CuRb4F7 (C2/m) by DFT (r2SCAN) => unit cell volume (Z = 2) 468.7 Å³
ScCoAl (Pnma) by DFT (r2SCAN) => unit cell volume 192.1 Å³, number of atoms in the cell 12